First-principles data

- rhombohedral PbBiTe3 (R3m): optB86b-vdW volume of the conventional unit cell (hexagonal axes) 511.6 Å³, number of atoms in the cell 15
- orthorhombic Y6Zn3Al2Ga (Immm): SevenNet-l3i5 (machine-learned potential) unit cell volume (Z = 2) 558.2 Å³, volume per atom 23.26 Å³
- monoclinic SnSiN2O (Cc): PBEsol unit-cell volume 301.6 Å³, number of atoms in the cell 20
- trigonal Sn2Se3 (P-3m1): rev-vdW-DF2 unit-cell volume (Z = 1) 131.8 Å³, volume per atom 26.35 Å³
- Cu2PbTe3 (Imm2): r2SCAN cell volume V 357.4 Å³, number of atoms in the cell 12
- orthorhombic GeSeTe (Immm): r2SCAN+D3(BJ)-ATM unit cell volume 363.5 Å³, number of formula units Z 4
- TaWC2 (P3m1): PBE cell volume V (Z = 1) 53.97 Å³, volume per atom 13.49 Å³
- orthorhombic ordered GaAs0.5Sb0.5 (Pmm2): LDA cell volume 299.4 Å³, number of atoms in the cell 12